First-principles data

Formula & Space group & System & Theory & Remark & Result & experiment \\
\hline
NaSr$_3$UO$_6$ & R$\bar{3}$c & - & r2SCAN+U & - & absolute value of the spin moment μ$_S$ at the U site (SOC included) 0.84 μ_B; spin contribution to the total magnetic moment with SOC 0.95 μB per formula unit & - \\
Pt$_2$NiCuAl$_6$ & P3m1 & - & HSE06 hybrid DFT & - & mean atomic volume 15.1 Å³/atom & - \\
BaHf(PO$_4$)$_2$ & C2/m & - & r2SCAN shifted to the HSE06 gap & - & threshold energy for direct absorption of 1 per micrometer 6.94 eV; theoretical onset–gap separation (E$_{onset}$ − E$_{gap}$) 0.12 eV; threshold energy for direct absorption of 10 per micrometer 7.36 eV; linear absorption coefficient (direct transitions, 589 nm) 0.00 per μm; ideal solar cell efficiency for a 0.5 μm thick absorber with direct absorption only 0.0 % & - \\
dinickel germanide & P6$_3$/mmc & (0001)-oriented surface, outermost layer half a plane of Ni, subsurface NiGe & r2SCAN meta-GGA & - & vertical relaxation of surface nickel (negative towards the centre of the slab) -0.32 Å & - \\
Tl2ReI2Br4 & C2/m & - & r2SCAN+rVV10 & - & distance to the convex hull 1 meV/atom; atomisation energy per atom 3.00 eV atom⁻¹; theoretical density 6.71 g/cm3; formation energy with SOC -0.556 eV atom⁻¹ & - \\
Pb$_2$Cd$_2$S$_3$Se & R$\bar{3}$m & - & DFT (PBEsol) & - & lowest zone-center optical phonon frequency (negative if imaginary) 47.46 cm^-1 & - \\
potassium trisulfide & Cmc2$_1$ & - & HSE06 hybrid DFT & - & ion-clamped dielectric constant 3.62; n 1.90; birefringence Δn 0.344; optical reflectivity at photon energies below E$_g$ 0.097; electronic polarizability 14.6 Å³ per formula unit & - \\
In5GaAl2O12 & P1 & - & r2SCAN meta-GGA & doubtful: the result may have an error that comes from the set-up or the analysis & first-shell O bond distance (max.) 2.266 Å & - \\
Ba122 & I4/mmm & neutral As vacancy, As-rich & r2SCAN meta-GGA & - & unrelaxed defect formation energy 3.73 eV; change in net magnetic moment 0.0 μ_B & - \\
La$_2$TaIr$_4$Si$_3$ & P$\bar{4}$m2 & - & r2SCAN meta-GGA & - & La 5d PDOS at E$_F$ (states/eV/La atom) 0.93; La 4f PDOS at E$_F$ (states/eV/La atom) 0.12; Ta 5d PDOS at E$_F$ (states/eV/Ta atom) 1.80; Ir 5d PDOS at E$_F$ (states/eV/Ir atom) 0.37; Si 3p PDOS at E$_F$ (states/eV/Si atom) 0.30 & - \\
MgK2ZnH4F2 & I4/mmm & - & PBEsol+D3(BJ) & doubtful: the cell and its end members may not have kept one structure & alloy formation enthalpy from the Fm$\bar{3}$m parent compounds MgK$_2$ZnF$_6$ and MgK$_2$ZnH$_6$ -0.525 meV/atom & - \\
La$_3$RhIn$_3$Pb$_2$ & P$\bar{6}$2m & - & r2SCAN meta-GGA & - & worst-axis resistivity scaling figure of merit ρ$_0$ × λ 44.3 ×10⁻¹⁶ Ω m² & - \\
BaGd$_2$O$_4$ & Fd$\bar{3}$m & at T = 600 K & r2SCAN meta-GGA & - & lattice component of thermal conductivity (κ$_l$) 4.1 W/m-K; lattice thermal conductivity without isotope scattering 4.1 W/m-K; κ$_{lat}$ (grain size 100 nm) 2.7 W/m-K; thermal diffusivity of the lattice 1.9 mm²/s; C$_V$ 2.17 MJ/(m³ K); C$_v$-weighted anharmonic phonon linewidth as % of frequency 5.9 & - \\
rock-salt LaS & Fm-3m & - & MACE-MPA-0 (a learned potential that was trained on PBE), at its own relaxed structure and not DFT's & - & formation energy per atom -2.17 eV atom⁻¹ & formation enthalpy -464.42 kJ/mol, or -2.4067 eV/atom (298 K) \\
Mg$_2$GaPN$_4$ & Pmn2$_1$ & (230)-oriented surface, outermost layer MgGa (out of Mg$_4$Ga$_2$P$_2$N$_4$), subsurface N, N, Mg$_3$GaP$_2$N$_4$ (out of Mg$_4$Ga$_2$P$_2$N$_4$) and N & r2SCAN meta-GGA & - & unoccupied surface-state depth (E$_c$ − E$_{ss}$) 0.55 eV; isotropic surface stress f (tensile positive) 0.4 N/m & - \\
Sr2TaWO6 & Fm-3m & - & r2SCAN+U & - & ΔE to next VB (same spin) 0.49 eV & - \\
Ag$_2$Ga$_{13}$ & R$\bar{3}$m & - & r2SCAN meta-GGA & - & Ag 4d PDOS at E$_F$ (states/eV/Ag atom) 0.061; Ga 4s PDOS at E$_F$ (states/eV/Ga atom) 0.080; Ga 4p PDOS at E$_F$ (states/eV/Ga atom) 0.25 & - \\
KPbCo2Cl8 & R-3 & - & r2SCAN+U+rVV10 & - & Co–Cl nearest-neighbor distance 2.20 Å; Pb–Cl nearest-neighbor distance 2.79 Å; K–Cl nearest-neighbor distance 3.49 Å & - \\
Ag$_2$HgSiSeS$_3$ & Cm & - & HSE06 + spin-orbit coupling & - & intrinsic Seebeck coefficient at 900 K -508 μV K⁻¹ & - \\
Ba$_2$CuBr$_6$ & P2$_1$/c & - & HSE06 hybrid DFT & - & theoretical band gap E$_g$ 2.07 eV & - \\
HfCuGe & I4/mmm & - & r2SCAN meta-GGA & - & bulk resistivity at room temperature 12.0 μΩ cm & - \\
Pb$_2$CdS$_3$ & P$\bar{3}$m1 & - & r2SCAN meta-GGA & without LO-TO splitting & maximum zone-center phonon frequency (no LO-TO splitting) 251 cm^-1 & - \\
C$_6$H$_{11}$Cl$_3$O$_2$ & P2$_1$ & - & r2SCAN+rVV10 & - & 2p orbital population per C atom (occupied states) 2.8; band center ε_2p − E$_{VBM}$ of occupied C states -4.48 eV; 1s orbital population per H atom (occupied states) 0.7; band center ε_1s − E$_{VBM}$ of occupied H states -4.81 eV; 2p orbital population per O atom (occupied states) 4.8; band center ε_2p − E$_{VBM}$ of occupied O states -3.45 eV & - \\
amorphous SnO2 & - & O vacancy, mean over sites & HSE06 hybrid DFT & this method failed its lab check; a learned potential made the glass; only 1 of 6 sites gave a value & ε(1−/2−) − E$_v$ 2.99 eV; E$_c$ − ε(1−/2−) -0.69 eV & - \\